First-principles data

Calculations on monoclinic In3 Mg1 P5 Sn1 (space group No. 8) with DD-r2SCANH with spin-orbit coupling yield an energy by which the lowest direct gap exceeds the band gap with the DD-r2SCANH functional of 0.00 eV.
Calculations on triclinic K1 P2 S6 Sb1 (space group No. 1) with DD-r2SCANH with spin-orbit coupling yield an energy by which the lowest direct gap exceeds the band gap with the DD-r2SCANH functional of 0.19 eV.
With DD-r2SCANH with spin-orbit coupling, we obtain for tetragonal Ba3 O7 Ti2 (space group No. 139) an energy by which the lowest direct gap exceeds the band gap with the DD-r2SCANH functional of 0.00 eV.